First-principles data

Formula & Symmetry & Theory & Result \\
\hline
Cd$_{3}$STe$_{2}$ & Cm & PET-MAD-S 1.6+D3(BJ) (machine-learned potential) & volume of the unit cell 746.1 Å³; number of atoms in the cell 24 \\
SmMn$_{2}$Sn$_{2}$ & I4/mmm & DFT (PBEsol) & conventional cell volume 217.1 Å³; number of formula units Z 2; volume per atom 21.71 Å³ \\
CrV$_{3}$O$_{6}$ & Ia$\bar{3}$ & DFT (r2SCAN) & unit cell volume (Z = 8) 815.2 Å³; volume per atom 10.19 Å³ \\
GeSb3O6 & P21 & r2SCAN+rVV10 & cell volume (Z = 4) 639.6 Å³ \\
In4Sn & P-421c & r2SCAN+rVV10 & volume of the conventional unit cell (10 atoms) 269.4 Å³; volume per atom 26.94 Å³ \\
cadmium dithiocyanate & Pm & DFT (r2SCAN) & conventional cell volume (7 atoms) 143.2 Å³ \\
Li2BiO2(OH) & Pm & r2SCAN+D4 & volume of the unit cell 81.27 Å³; number of formula units Z 1 \\
La$_{2}$SiBr$_{2}$ & P$\bar{3}$m1 & PET-OMAD-S+D3(BJ) (machine-learned potential) & unit cell volume (Z = 1) 150.2 Å³ \\
Ac3GaN & Pnma & DFT (r2SCAN) & cell volume 588.4 Å³; number of atoms in the cell 20 \\
Cd3BeTe4 & I-42m & r2SCAN+rVV10 & unit cell volume (16 atoms) 496.8 Å³ \\
V5C3P2 & R-3m & hybrid DFT (HSE06) & unit-cell volume (hexagonal axes) 309.5 Å³; number of formula units Z 3; volume per atom 10.32 Å³ \\
gallium monophosphide & P6$_{3}$/mmc & MACE-MPA-0 (machine-learned potential) & volume of the unit cell 68.29 Å³; number of formula units Z 2 \\
NbTe$_{5}$ & P2$_{1}$/m & r2SCAN+D4 & unit cell volume 784.6 Å³; number of atoms in the cell 24 \\
CeNb$_{3}$O$_{9}$ & Pna2$_{1}$ & DFT (r2SCAN) & cell volume (52 atoms) 628.2 Å³ \\
BaBiLiSSe$_{2}$ & Cmcm & DFT (r2SCAN) & unit cell volume 634.4 Å³; number of atoms in the cell 24; volume per atom 26.43 Å³ \\
ScCoP & Pnma & r2SCAN+rVV10 & unit cell volume (12 atoms) 160.8 Å³; volume per atom 13.40 Å³ \\
aluminum orthoniobate & Cmmm & TM & cell volume (Z = 2) 124.2 Å³ \\
ZrCuGeP & P4/nmm & PET-OMAD-S (machine-learned potential) & conventional cell volume 122.2 Å³; number of formula units Z 2 \\
SrCrF6 & Fm-3m & DFT (r2SCAN) & unit-cell volume 606.0 Å³; number of atoms in the cell 32 \\
BiScTe$_{3}$ & C2/c & r2SCAN+D4 & volume of the unit cell 1366 Å³; number of formula units Z 8; volume per atom 34.14 Å³ \\
TiNiP & P6$_{3}$/mmc & SCAN & unit-cell volume 77.89 Å³; number of formula units Z 2; volume per atom 12.98 Å³ \\
Y$_{2}$CuO$_{4}$ & Cmce & DFT (r2SCAN) & unit cell volume (Z = 4) 348.5 Å³ \\
ZrMnNi$_{4}$ & F$\bar{4}$3m & DFT (r2SCAN) & unit-cell volume 307.0 Å³; number of atoms in the cell 24 \\
La2CuPtAu2Ge4 & C222 & hybrid DFT (HSE06) & volume of the unit cell 396.8 Å³; number of atoms in the cell 20; volume per atom 19.84 Å³ \\